DFT (r2SCAN) run on ScLaN2 [R3m, rhombohedral] finished: volume of the unit cell (hexagonal axes, 48 atoms) = 709.9 Å³
PET-OMat-S (machine-learned potential) run on Ta5V3 [P4/mmm, tetragonal] finished: conventional cell volume = 132.2 Å³, number of atoms in the cell = 8, volume per atom = 16.52 Å³
DFT (PBE) run on SiGeC14 [Imm2, orthorhombic] finished: conventional cell volume (32 atoms) = 227.5 Å³, volume per atom = 7.111 Å³
DFT (PBE) run on Pt3MgH [Pm-3m, cubic] finished: unit cell volume = 65.45 Å³, number of atoms in the cell = 5
rVV10 run on PtTiSTe3 [Pm, monoclinic] finished: unit-cell volume = 154.3 Å³, number of formula units Z = 1
r²SCAN+SOC run on Al6CdZn2W3 [Fmmm, orthorhombic] finished: volume of the unit cell (Z = 4) = 727.0 Å³
DFT (LDA) run on InAg6Si [P4/mmm, tetragonal] finished: volume of the conventional unit cell = 132.6 Å³, number of atoms in the cell = 8, volume per atom = 16.58 Å³
hybrid DFT (HSE06) run on AlInAsSb [Pmn2_1, orthorhombic] finished: unit cell volume (8 atoms) = 230.0 Å³, volume per atom = 28.76 Å³
DFT (PBEsol) run on MoRu3Al2 [Cmmm] finished: conventional cell volume (24 atoms) = 326.6 Å³, volume per atom = 13.61 Å³
DFT (PBE) run on MgCoTi2O6 [R3] finished: cell volume V (hexagonal axes) = 314.5 Å³, number of formula units Z = 3
DFT (r2SCAN) run on Ag3PTe4 [Pmn2_1, orthorhombic] finished: cell volume V = 486.6 Å³, number of atoms in the cell = 16
DFT (r2SCAN) run on InRh2Li [Fm-3m, cubic] finished: volume of the unit cell = 236.0 Å³, number of atoms in the cell = 16, volume per atom = 14.75 Å³
DFT (r2SCAN) run on GeSe2 (germanium(IV) selenide) [P3_121, trigonal] finished: unit cell volume (9 atoms) = 246.2 Å³, volume per atom = 27.35 Å³
EAM (force field) run on Pt5PdFe2 [I4/mmm, tetragonal] (remark: not the ground state) finished: unit cell volume = 222.2 Å³, number of atoms in the cell = 16
hybrid DFT (HSE06) run on NiAlAs [F-43m] finished: conventional cell volume = 175.7 Å³, number of formula units Z = 4
RPBE run on cubic BaZrO3 [Pm-3m] finished: volume of the unit cell (Z = 1) = 77.35 Å³
DFT (r2SCAN) run on BeGeN2 [Pna21] finished: volume of the conventional unit cell = 147.0 Å³, number of formula units Z = 4
GFN1-xTB (tight binding) run on NbSSe [P-3m1] finished: cell volume = 195.9 Å³, number of atoms in the cell = 12
r²SCAN+U run on CrGa2O5 [P6_3/mmc, hexagonal] finished: unit cell volume = 173.6 Å³, number of formula units Z = 2, volume per atom = 10.85 Å³
PET-OMat-S (machine-learned potential) run on TaAu3Se4 [P-43m, cubic] finished: unit cell volume = 239.2 Å³, number of formula units Z = 1, volume per atom = 29.91 Å³
rigid-ion Morse (force field) run on Zn3MgO4 [Amm2, orthorhombic] finished: cell volume V = 196.2 Å³, number of formula units Z = 2
r²SCAN+rVV10 run on NaAs4O6Br [Pnma] finished: unit cell volume (48 atoms) = 781.9 Å³, volume per atom = 16.29 Å³
PBEsol+D3(BJ) run on AgCsC2 [P4_2/mmc, tetragonal] (remark: doubtful: it relaxed to a cell whose proportions differ from the given one's by over 8%) finished: unit cell volume (Z = 2) = 218.0 Å³
DFT (PBE) run on HgCdTe2 [P-6m2, hexagonal] finished: unit cell volume = 143.7 Å³, number of formula units Z = 1